First-principles data

With r²SCAN, we obtain for Ti2CrGe2 (space group P4/mbm) a per-atom electron population of the occupied Ge(4p) states of 3.1 and a centroid of the occupied Ge 4p PDOS (E_F = 0) of -3.57 eV. Calculations on MgCrSi4O10 (space group P4/ncc) with r2SCAN+U yield a per-atom electron population of the occupied Cr(3d) states of 4.4, a DOS-weighted average of E − E_VBM over occupied Cr 3d states of -0.65 eV, a per-atom electron population of the occupied Si(3p) states of 0.9, a DOS-weighted average of E − E_VBM over occupied Si 3p states of -6.50 eV, a per-atom electron population of the occupied O(2p) states of 5.2 and a DOS-weighted average of E − E_VBM over occupied O 2p states of -4.50 eV. Calculations on Bi8S3 (space group R-3m) with r2SCAN+rVV10 yield a per-atom electron population of the occupied Bi(6s) states of 1.9, a centroid of the occupied Bi 6s PDOS (E_F = 0) of -10.86 eV, a per-atom electron population of the occupied Bi(6p) states of 2.9, a centroid of the occupied Bi 6p PDOS (E_F = 0) of -2.92 eV, a per-atom electron population of the occupied S(3p) states of 4.6 and a centroid of the occupied S 3p PDOS (E_F = 0) of -3.62 eV. With r²SCAN, we obtain for Y3MgIr2PdZn2 (space group Amm2) a per-atom electron population of the occupied Y(4d) states of 2.2, a centroid of the occupied Y 4d PDOS (E_F = 0) of -2.63 eV, a per-atom electron population of the occupied Ir(5d) states of 8.3, a centroid of the occupied Ir 5d PDOS (E_F = 0) of -2.48 eV, a per-atom electron population of the occupied Pd(4d) states of 9.5 and a centroid of the occupied Pd 4d PDOS (E_F = 0) of -3.49 eV.